First-principles data

Task: estimate the PBE result for SiB$_{2}$O$_{5}$ in I$\bar{4}$, tetragonal.
Answer: net magnetic moment 0.00 μB per formula unit

Task: estimate the r2SCAN result for CrHf3N3 in P4/mmm.
Answer: total spin moment 0.00 μB per formula unit